First-principles data

DFT-r2SCAN gives a (111) slab of iron hemiboride (Fe₂B) [Fddd] (Fe-terminated, with 2 Fe beneath) a local moment on the iron atoms nearest the surface of 2.79 Bohr magnetons. DFT-r2SCAN predicts that Sc₁₁Cu₄Zn₉ [Cmmm] has a magnetization M of 0.00 μ_B/atom.